DFT results

Formula, Space group, Case, Theory, E_surf [J/m²]
D019 Mn3Ga(10-10) surface, "P6_3/mmc, No. 194", "outermost layer MnGa, subsurface 2 Mn", r²SCAN, 1.32
ZrNbNiP(010) surface, "P2_1/m, No. 11", 8.9 Å thick, r2SCAN+rVV10, 2.68